Calculated properties

- Zn3MgS2Se2 (Pm): SevenNet-0 (machine-learned potential) V/N 22.7 A^3/atom
- C38H32F2N2Si2 (P-1): r2SCAN+rVV10 energy above the convex hull 215 meV atom⁻¹, cohesive energy of the solid 5.21 eV atom⁻¹, D_calc 1.39 g/cm3
- FeMnLa3S7 (P63): r2SCAN and HSE06 static dielectric constant 19.2
- Zn4As2Se (P-4m2): r2SCAN+rVV10 V/N 20.6 A^3/atom